Calculated properties

Compound & Space group & Functional & Result \\
\hline
silver mercury indium selenide (AgHg$_2$InSe$_4$) & I$\bar{4}$2m, #121 & PET-MAD-S 1.6 (machine-learned potential) & volume of the conventional unit cell (16 atoms) 461.7 Å³ \\
Cd4ZnS3Te2 & Cm & Stillinger-Weber (force field) & volume of the conventional unit cell (20 atoms) 543.2 Å³; volume per atom 27.16 Å³ \\
Mg$_2$SnGe$_2$O$_8$ & C2/m, #12 & r2SCAN & volume of the conventional unit cell 284.0 Å³; number of formula units Z 2; volume per atom 10.92 Å³ \\
yttrium tin nitride (YSn$_2$N$_3$) & P$\bar{3}$m1, #164 & HISS & volume of the conventional unit cell (Z = 1) 84.38 Å³; volume per atom 14.06 Å³ \\
copper niobium antimonide (CuNb$_2$Sb$_3$) & P$\bar{4}$m2, #115 & r2SCAN & volume of the conventional unit cell (Z = 1) 118.9 Å³ \\
PtSTe & F$\bar{4}$3m, #216 & WC & volume of the conventional unit cell (Z = 16) 1180 Å³ \\
Y-Mg-Ga compound Y$_3$Mg$_2$Ga$_3$ & P6$_3$/mcm, #193 & PBE & volume of the conventional unit cell 383.0 Å³; number of formula units Z 2 \\
Au3Al & P-6m2 & r2SCAN-L & volume of the conventional unit cell (4 atoms) 70.29 Å³; volume per atom 17.57 Å³ \\
potassium titanium fluoride (KTiF$_4$) & P2$_1$/m, #11 & r2SCAN+U & volume of the conventional unit cell (Z = 4) 372.0 Å³ \\
MgZnIn$_2$Si$_2$N$_6$ & P1, #1 & LDA & volume of the conventional unit cell 140.5 Å³; number of atoms in the cell 12 \\
nickel gallium telluride (NiGaTe$_2$) & P$\bar{3}$m1, #164 & r2SCAN+rVV10 & volume of the conventional unit cell (Z = 20) 1926 Å³; volume per atom 24.08 Å³ \\
lithium tin iodide (LiSn$_2$I$_5$) & C2, #5 & PBEsol & volume of the conventional unit cell (16 atoms) 606.4 Å³ \\
ordered Zr$_{0.5}$Ti$_{1.5}$B & Cm, #8 & PET-OMat-S (machine-learned potential) & volume of the conventional unit cell 168.9 Å³; number of atoms in the cell 12 \\
Sn$_6$SiGeO$_{16}$ & Pmmm, #47 & MACE-MPA-0 (machine-learned potential) & volume of the conventional unit cell 278.5 Å³; number of formula units Z 1 \\
γ-cuprous bromide & F$\bar{4}$3m, #216 & MACE-MPA-0 (machine-learned potential) & volume of the conventional unit cell (8 atoms) 189.8 Å³ \\
2H-AuAlO2 & P63/mmc & r2SCAN & volume of the conventional unit cell 89.02 Å³; number of formula units Z 2 \\
CeNH & F$\bar{4}$3m, #216 & r2SCAN & volume of the conventional unit cell (Z = 4) 159.4 Å³ \\
cesium potassium chloride (Cs$_2$KCl$_3$) & P$\bar{3}$m1, #164 & MS0 & volume of the conventional unit cell (6 atoms) 234.4 Å³; volume per atom 39.06 Å³ \\
bismuth iridium oxide (Bi$_3$IrO$_7$) & Cmcm, #63 & r2SCAN & volume of the conventional unit cell 616.9 Å³; number of atoms in the cell 44 \\
hafnium tantalum antimonide (HfTa$_3$Sb$_4$) & R3, #146 & r2SCAN & volume of the conventional unit cell (hexagonal axes) 488.3 Å³; number of formula units Z 3; volume per atom 20.35 Å³ \\
DyFe4Si2 & Pnnm & r2SCAN & volume of the conventional unit cell 198.2 Å³; number of formula units Z 2 \\
cesium tin selenide (CsSn$_2$Se$_5$) & C2, #5 & r2SCAN+rVV10 & volume of the conventional unit cell (32 atoms) 1052 Å³; volume per atom 32.87 Å³ \\
diyttrium carbide electride & R$\bar{3}$m, #166 & HSE12s & volume of the conventional unit cell (hexagonal axes) 207.9 Å³; number of formula units Z 3; volume per atom 23.09 Å³ \\
Ru-Pt-Cu-Al compound RuPtCuAl$_6$ & P4mm, #99 & r2SCAN & volume of the conventional unit cell (9 atoms) 151.3 Å³ \\